First-principles data

Crystal & Symmetry & Theory & Result \\
\hline
CrP2O6 & C2/c & r²SCAN+U & energy above the ground-state hull 79 meV per atom; crystallographic density Dx 3.24 g/cc \\
KTlSiS3 & C2/m & r²SCAN+rVV10 & energy above the ground-state hull 0.0 meV per atom; cohesive energy 3.89 eV atom⁻¹; crystallographic density Dx 3.85 g/cc; E_form (SOC) -0.976 eV atom⁻¹ \\
Cs2NiWS4 & Fddd & r²SCAN+rVV10 & energy above the ground-state hull 0.0 meV per atom; cohesive energy 4.49 eV atom⁻¹; crystallographic density Dx 4.65 g/cc; E_form (SOC) -1.083 eV atom⁻¹ \\
KNaNbF6 & C2/c & r2SCAN & energy above the ground-state hull 42 meV per atom; cohesive energy 4.72 eV atom⁻¹; crystallographic density Dx 2.88 g/cc \\